* ScZr2Ir2 (Cmcm): r2SCAN saturation magnetization 0.038 T, P(E_F) -10 %
* LiHF2 (R-3m), (01-12) surface, ending in F over LiH: r2SCAN outward displacement of the outermost F atoms relative to the slab centre -0.07 Å